{"formula": "Mg2HgSTe2", "sg": "Imm2", "xc": "DFT (PBEsol)", "unit cell volume (12 atoms) [Å³]": 360.1}